{"formula": "MnV₄O₁₂", "sg": "C2", "xc": "r2SCAN+U", "Pugh's ratio B/G": 2.01, "longitudinal wave speed cL [km s⁻¹]": 5.38, "shear-wave speed cs [km s⁻¹]": 2.94, "average speed of sound [km s⁻¹]": 3.28, "TD [K]": 410, "κL,min [W/m·K]": 1.1}